compound	symmetry	case	method	remark	calculated energy gap between occupied and unoccupied states [eV]
In15Ga9Te12As2Se10	Cm	close pair	DFT (LDA)	doubtful: the cells may differ in a second way, such as a distortion that only some of them made, so their differences needn't come from the stated change	0.113